Crystal & Space group & Case & Method & Remark & Result \\
\hline
O$_3$SZn$_4$ & I-42m, no. 121 & external pressure of 8 GPa & GGA-PBEsol & - & lowest optical phonon at the zone centre (negative if imaginary) 101.1 cm⁻¹ \\
CaCu$_3$F$_{12}$Li$_4$ & Im-3, no. 204 & - & r2SCAN+U & - & site moments (Cu) 0.79 μB; site moments (F) 0.05 μB \\
delafossite CuO$_2$Y & R-3m, no. 166 & O-site Cl, at the chemical potential limit most favorable to the defect & r2SCAN with HSE06 band edges & further charges may be stable & formation energy with Fermi level in mid gap 2.42 eV \\
ReOs2GaGe4 & P-4n2 & - & r²SCAN & - & density 12.68 g/cm³; energy above competing phases 56 meV/atom; cohesive energy 5.26 eV/atom \\